{"compound": "GaFeMn2", "space_group": "P4/mmm", "method": "PET-OMat-S (machine-learned potential)", "remark": "doubtful: it relaxed to a cell whose proportions differ from the given one's by over 8%", "volume [Å³ per atom]": 12}
{"compound": "SnIn2Au7Sb2", "space_group": "C2/m", "method": "r²SCAN", "volume [Å³ per atom]": 23}